Formula	Symmetry	Method	Remark	Result
Hg<sub>3</sub>Y	P6<sub>3</sub>/mmc	r2SCAN	-	energy above hull 0.0 meV/atom; cohesive energy 1.80 eV/atom; states at Fermi level 0.46 per eV per atom; unenhanced Sommerfeld coefficient 4.40 mJ/(mol K²); density 12.27 g/cm³; formation energy with spin-orbit coupling -0.483 eV/atom
La11In9Al4	Cmmm	r2SCAN	-	energy above hull 57 meV/atom; cohesive energy 3.87 eV/atom; states at Fermi level 0.56 per eV per atom; unenhanced Sommerfeld coefficient 31.7 mJ/(mol K²); density 6.35 g/cm³
Nb<sub>5</sub>TiC<sub>5</sub>	C2/m	r2SCAN	-	energy above hull 31 meV/atom; cohesive energy 7.53 eV/atom; states at Fermi level 0.33 per eV per atom; unenhanced Sommerfeld coefficient 8.7 mJ/(mol K²); density 7.26 g/cm³
Zn<sub>6</sub>RuMg<sub>5</sub>	Cmmm	r2SCAN	-	energy above hull 99 meV/atom; cohesive energy 2.06 eV/atom; states at Fermi level 0.32 per eV per atom; unenhanced Sommerfeld coefficient 8.9 mJ/(mol K²); density 5.26 g/cm³
GaMg<sub>4</sub>Sr	Cmcm	r2SCAN	-	energy above hull 33 meV/atom; cohesive energy 2.08 eV/atom; states at Fermi level 0.50 per eV per atom; unenhanced Sommerfeld coefficient 7.14 mJ/(mol K²); density 2.74 g/cm³
InCsGe	P4/nmm	r2SCAN	-	energy above hull 37 meV/atom; cohesive energy 2.56 eV/atom; states at Fermi level 0.18 per eV per atom; unenhanced Sommerfeld coefficient 1.29 mJ/(mol K²); density 5.27 g/cm³
PdLa<sub>6</sub>Sb<sub>2</sub>	P-62m	r²SCAN+rVV10	-	energy above hull 36 meV/atom; cohesive energy 4.82 eV/atom; states at Fermi level 0.76 per eV per atom; unenhanced Sommerfeld coefficient 16.11 mJ/(mol K²); density 6.96 g/cm³; formation energy with spin-orbit coupling -0.882 eV/atom
Nb<sub>3</sub>CSb	Cmcm	r2SCAN	-	energy above hull 64 meV/atom; cohesive energy 6.34 eV/atom; states at Fermi level 0.50 per eV per atom; unenhanced Sommerfeld coefficient 5.85 mJ/(mol K²); density 8.36 g/cm³; formation energy with spin-orbit coupling -0.450 eV/atom
PtErGe<sub>2</sub>	Immm	r2SCAN	4f levels left out	energy above hull 21 meV/atom; states at Fermi level 0.26 per eV per atom; unenhanced Sommerfeld coefficient 2.44 mJ/(mol K²); density 11.1 g/cm³; formation energy with spin-orbit coupling -0.894 eV/atom
Sc8GaTe3	Pm	r2SCAN	-	energy above hull 0.0 meV/atom; cohesive energy 4.33 eV/atom; states at Fermi level 0.64 per eV per atom; unenhanced Sommerfeld coefficient 18.2 mJ/(mol K²); density 4.80 g/cm³; formation energy with spin-orbit coupling -0.840 eV/atom
CrMnPt14	P4/mmm	r2SCAN	-	energy above hull 12 meV/atom; cohesive energy 5.61 eV/atom; states at Fermi level 1.21 per eV per atom; unenhanced Sommerfeld coefficient 45.6 mJ/(mol K²); density 19.52 g/cm³; formation energy with spin-orbit coupling -0.207 eV/atom
AlGaPt<sub>2</sub>La	P4/nmm	r2SCAN	-	energy above hull 0.0 meV/atom; cohesive energy 5.49 eV/atom; states at Fermi level 0.62 per eV per atom; unenhanced Sommerfeld coefficient 7.25 mJ/(mol K²); density 10.63 g/cm³; formation energy with spin-orbit coupling -1.126 eV/atom
Ba4CdIn	P4/mmm	r2SCAN	-	energy above hull 14 meV/atom; cohesive energy 2.28 eV/atom; states at Fermi level 0.63 per eV per atom; unenhanced Sommerfeld coefficient 8.88 mJ/(mol K²); density 4.48 g/cm³
La2Ni4SnP3	P-4m2	r2SCAN	-	energy above hull 106 meV/atom; cohesive energy 4.87 eV/atom; states at Fermi level 0.58 per eV per atom; unenhanced Sommerfeld coefficient 13.6 mJ/(mol K²); density 7.28 g/cm³; formation energy with spin-orbit coupling -0.886 eV/atom
Al<sub>4</sub>Au<sub>6</sub>Ba	P1	r2SCAN	-	energy above hull 77 meV/atom; cohesive energy 3.87 eV/atom; states at Fermi level 0.26 per eV per atom; unenhanced Sommerfeld coefficient 6.7 mJ/(mol K²); density 10.53 g/cm³; formation energy with spin-orbit coupling -0.529 eV/atom
Ho<sub>2</sub>Sb<sub>5</sub>	P2<sub>1</sub>/m	r²SCAN+rVV10	4f levels left out	energy above hull 19 meV/atom; states at Fermi level 0.24 per eV per atom; unenhanced Sommerfeld coefficient 3.92 mJ/(mol K²); density 8.03 g/cm³; formation energy with spin-orbit coupling -0.764 eV/atom